compound; space group; functional; remark; result
FeB2O4; P-1; r²SCAN+U; -; unit cell volume (14 atoms) 113.4 Å³
Al4PN2Sb; Pm; DFT (PBEsol); -; "unit cell volume (8 atoms) 123.3 Å³; volume per atom 15.42 Å³"
Nb2AsP; Imm2; DFT (PBEsol); -; unit cell volume (8 atoms) 130.7 Å³
Ti5MnRu4; P4/mmm; r2SCAN meta-GGA; -; "unit cell volume 142.4 Å³; number of atoms in the cell 10; volume per atom 14.24 Å³"
Sc5Ga3O12; R3; DFT (PBE); -; "unit cell volume (hexagonal axes) 672.2 Å³; number of atoms in the cell 60"
B3N2As; I-4m2; GFN1-xTB (tight binding); -; "unit cell volume 98.99 Å³; number of formula units Z 2; volume per atom 8.249 Å³"
Al2NP; P-6m2; optB88-vdW; doubtful: it relaxed to a cell whose proportions differ from the given one's by over 8%; "unit cell volume 84.00 Å³; number of atoms in the cell 4"
SnZn3SSe3; Pmm2; DFT (PBEsol); -; "unit cell volume 195.0 Å³; number of formula units Z 1; volume per atom 24.37 Å³"
Sc3SbTe3; I4132; r²SCAN+rVV10; -; "unit cell volume 1592 Å³; number of formula units Z 8; volume per atom 28.42 Å³"
CsKPuF6; P-31c; r²SCAN+U; -; "unit cell volume 440.3 Å³; number of atoms in the cell 18"
Al2AsBi; P3m1; r2SCAN meta-GGA; -; unit cell volume (Z = 1) 109.0 Å³
In3P2As; Pmm2; r2SCAN meta-GGA; -; "unit cell volume (12 atoms) 319.4 Å³; volume per atom 26.62 Å³"
Cu2ZnTiSe4; I-42m; r2SCAN meta-GGA; -; unit cell volume (Z = 2) 351.2 Å³
Heusler YPd2Sn; -; DFT (PBEsol); -; "unit cell volume 299.9 Å³; number of atoms in the cell 16"
LaGdI5Br; P1; r²SCAN+rVV10; -; "unit cell volume 352.7 Å³; number of atoms in the cell 8"
TaCu5; P-62m; r²SCAN+SOC; -; "unit cell volume 75.52 Å³; number of formula units Z 1; volume per atom 12.59 Å³"
Mo2CCl2; R-3m; optB86b-vdW; -; unit cell volume (hexagonal axes, Z = 3) 245.4 Å³
AcSbO4; P21/c; r2SCAN meta-GGA; -; unit cell volume (24 atoms) 374.2 Å³
Li2F; P-3m1; DFT (PBE); -; "unit cell volume (Z = 1) 36.80 Å³; volume per atom 12.27 Å³"
CaMgH4; P21/m; DFT-LDA; -; unit cell volume (Z = 2) 118.4 Å³
CrB-type ZrPd; -; RPBE; -; unit cell volume (Z = 4) 157.4 Å³
AlB2-type HfB2; P6/mmm; r2SCAN meta-GGA; -; "unit cell volume (Z = 1) 29.58 Å³; volume per atom 9.859 Å³"
Pb2Sn2SSe3; P4mm; DFT (PBEsol); -; "unit cell volume 213.8 Å³; number of formula units Z 1"
Ga2Al3BAs6; P3m1; DFT (PBE); -; "unit cell volume 266.1 Å³; number of atoms in the cell 12"